First-principles data

compound; space group; functional; result
titanium nickel boride (TiNi2B4); No. 71; r2SCAN; "electric field gradient Vzz at Ti -2.83 ×10²¹ V/m²; asymmetry parameter of the electric field gradient at Ti 0.53; Ti NQCC (absolute value) 16.9 MHz; highest zero-field quadrupole resonance frequency of the Ti nuclei 3.51 MHz; electric field gradient Vzz at Ni 3.19 ×10²¹ V/m²; asymmetry parameter of the electric field gradient at Ni 0.51"
zirconium rhodium silicide (Zr3Rh2Si3); No. 63; r2SCAN; "electric field gradient Vzz at Rh -2.25 ×10²¹ V/m²; asymmetry parameter of the electric field gradient at Rh 0.63"